Compound  Space group  Case  Method  Remark  Result  lab value
Rb3Ce2CdS6  C2/m  -  HSE  -  sizes of the largest moments within atomic spheres (Ce) 0.63 μB  -
BaNiGe  -  thin (001)-oriented layer, around 8 Å in thickness, indices relative to the ordered structure's axes  TASK  doubtful  work function 3.7 eV  -
Cu6NbVTe8  P-42m  Nb_Cu, crystallographic site 2e, x/a = 0.5, y/b = 0, z/c = 0  r²SCAN+rVV10 with HSE06 band edges  further charges may be stable  zero phonon line (electron capture at charge +1) 0.81 eV; relaxation energy (electron capture at charge +1) 0.03 eV; emission peak if radiative (electron capture at charge +1) 0.77 eV; emission width at 300 K (electron capture at charge +1) 0.10 eV  -
cubic Laves phase uranium dialuminide  -  -  r²SCAN  -  bulk modulus 81 GPa  bulk modulus 83 GPa
Ca2Pd2AgIn5  P4/mbm  -  r²SCAN  -  interband ε2 (3 eV) 6.8; interband ε2 (5 eV) 5.2  -
CdZn3SeTe3  Pmm2  -  HSE  -  calculated band gap 1.9 eV  -
Rb3NaOs2O8  P-3m1  -  r²SCAN  -  mean electron effective mass 8.80 electron masses  -
BeCu2GeS4  Aem2  -  HSE  -  median energy of the optical transitions 6.996 eV; energy relative to the I-4 order 17.33 meV/atom  -
hexagonal boron nitride  -  Al_B–N_B  r²SCAN  some electrons of Al_B–N_B(-2) may be the host's own; the host may rearrange around Al_B–N_B(-2)  metastable transition level above valence band (-1/-2) 3.76 eV  -
Sr2In7  P-3m1  -  r²SCAN  -  field gradient Vzz (Sr) 0.89 ×10²¹ V/m²; field gradient's asymmetry (Sr) 0.00; quadrupole coupling size (Sr) 6.56 MHz; highest NQR line (Sr) 1.09 MHz  -
Cu2Ga2Te3Se  C2  temp. 600 K  r²SCAN+rVV10  -  frequency below which heat is carried (50%) 34 cm-1; frequency below which heat is carried (90%) 75 cm-1  -
Zr2NbB6  R-3m  using the NbW2B6 cell parameters  PBEsol+DMFT  -  largest lasting moment of a d shell in the paramagnet 0.087 μB; largest instantaneous moment of a d shell 1.669 μB; mass enhancement of the quasiparticles 1.021  -
Ca6Sn2NCl  Fm-3m  -  r²SCAN+rVV10  -  mean Bader charge (Ca) 1.35 e; mean Bader charge (Sn) -2.53 e; mean Bader charge (N) -2.04 e; mean Bader charge (Cl) -0.99 e  -
SrTa2S5O  Cm  uniaxial strain ∥ [001]: +1%  SevenNet-l3i5 (machine-learned potential)  -  energy relative to the unstrained cell 0.230 meV/atom; uniaxial stress, positive in tension 0.324 GPa  -
Ag4AuRu3(SO4)8 (0 1 1) surface  P-1  -  r²SCAN  perhaps lowered by a distortion  surface energy 0.4 J/m²  -
SrAg4P2  R-3m  -  r²SCAN  -  reflectance (450 nm) 42 %; reflectance (550 nm) 45 %; reflectance (633 nm) 48 %; reflectance (650 nm) 48 %  -
C15H13FN2S  P-1  -  r²SCAN+rVV10  -  electrons per atom (filled shells, S 3p) 3.9; band centre from the valence band top (filled shells, S 3p) -2.94 eV; electrons per atom (filled shells, F 2p) 5.3; band centre from the valence band top (filled shells, F 2p) -6.48 eV  -
SiO2/MoPd interface  -  -  r²SCAN  a learned potential made the glass  effective work function 4.523 eV; work function of the parted electrode 4.460 eV; unrelaxed work of separation 0.649 J/m²  -
CaLa4Mg5  P4/mmm  -  r²SCAN  -  formation energy -0.1 eV per atom  -
Ni3Sn4  R-3m  -  r²SCAN  -  mean on site force constant (Ni) 115 N/m; mean on site force constant (Sn) 119 N/m  -
Al0.4375Ga0.5625As0.5625P0.4375/In0.25Al0.75As0.375P0.625 interface on a (001) GaAs substrate  -  -  HSE06 + spin-orbit coupling  -  electron barrier from the first layer into the second -0.149 eV; hole barrier from the first layer into the second 0.269 eV; calculated first layer's gap 1.86 eV; calculated second layer's gap 1.98 eV  -
K3MgCdBiO6  C2  on the lattice of K3MgCoBiO6  HSE  without LO-TO splitting  highest zone-center phonon frequency 577 cm⁻¹  -
germanium diselenide  Pmc21  nonmagnetic calculation  r²SCAN+rVV10  -  formation energy -0.3 eV per atom  GeSe2 (phase not stated): formation enthalpy -93.2 kJ/mol, or -0.32198 eV/atom (298.15 K)
RbDyO2 (10-14) grown on tetragonal GeO2 (110)  -  -  r²SCAN+rVV10  -  work of separation 1.23 J/m²; shortest distance across 1.76 Å; interface dipole -3.50 eV  -